Calculated properties

Ba3Sr4Sn4 intermetallic (Immm)
functional: DFT (r2SCAN)
G: 15.4 GPa
elastic modulus (E): 38.6 GPa
Poisson ratio: 0.25
ρ: 4.57 g cm⁻³
bulk modulus −V(∂P/∂V): 25.8 GPa
universal anisotropy factor AU: 0.73

rubidium silver bismuth chloride (I4/m)
functional: SG4
remark: doubtful: it includes the strain energy of another functional's geometry
ΔHf: -1.3 eV atom⁻¹